Computed values

Manganese at the gallium position in Sr₃Ga₃SbSi₂O₁₄ in P321, no. 150 was studied in r2SCAN with HSE06 band edges (remark: further charges may be stable), where its transition level above valence band (-1/-3) equals 5.38 eV and its transition level below conduction band (-1/-3) equals 0.13 eV.

Within DD-RSH-CAM, an oxygen monovacancy in Sr₂CaO₃ in P3̄m1, no. 164 (site 2d at 1/3 2/3 0.85) (remark: further charges may be stable) is found to have a transition level above valence band (+2/+1) of 3.22 eV, a transition level below conduction band (+2/+1) of 3.27 eV, a transition level above valence band (+1/0) of 4.89 eV and a transition level below conduction band (+1/0) of 1.60 eV.

Sulfur at the oxygen position in ε-Bi₂O₃ (site 8e at 0.13 0.06 0.83) was studied in r2SCAN with HSE06 band edges, where its transition level above valence band (+3/+2) equals 0.70 eV, its transition level below conduction band (+3/+2) equals 2.57 eV, its transition level above valence band (+2/0) equals 1.26 eV, its transition level below conduction band (+2/0) equals 2.02 eV and its transition level above valence band (0/-2) equals 3.17 eV.

Within HSE06, an yttrium monovacancy next to hydrogen at an interstitial site in bixbyite Y₂O₃ (remark: the host may rearrange around v_Y–H_i(+1)) is found to have a transition level above valence band (+1/-2) of 1.53 eV and a transition level below conduction band (+1/-2) of 4.13 eV.

Hydrogen at an interstitial site in monoclinic ZnWO₄ was studied in HSE06 (remark: further charges may be stable), where its transition level above valence band (+1/0) equals 4.06 eV and its transition level below conduction band (+1/0) equals 0.32 eV.

An oxygen monovacancy in ordered Hf₀.₅Zr₀.₅O₂ in Pc, no. 7 (an ordered alloy) was studied in PBE0, where its transition level above valence band (+2/+1) equals 4.12 eV, its transition level above valence band (+1/0) equals 4.24 eV, its transition level above valence band (0/-1) equals 5.50 eV and its transition level above valence band (-1/-2) equals 5.67 eV.

Within r2SCAN+rVV10 with HSE06 band edges, fluorine at the tellurium position in Cd₄Te₂SeS in I4̄2m, no. 121 is found to have a transition level above valence band (+1/-1) of 1.10 eV and a transition level below conduction band (+1/-1) of 0.28 eV.

Within r2SCAN with HSE06 band edges, antisite copper on the magnesium sublattice in CuMgVO₄ in Cmcm, no. 63 is found to have a transition level above valence band (0/-1) of 1.31 eV and a transition level below conduction band (0/-1) of 1.33 eV.